{"compound": "Sr6PN2Cl3", "space_group": "C2/m", "method": "HSE", "computed smallest direct band-gap energy Eg,dir [eV]": 2.58, "computed band-gap energy (incl. SOC) [eV]": 2.58}
{"compound": "SrFe2Cl8", "space_group": "C2/c", "method": "HSE", "computed smallest direct band-gap energy Eg,dir [eV]": 3.60}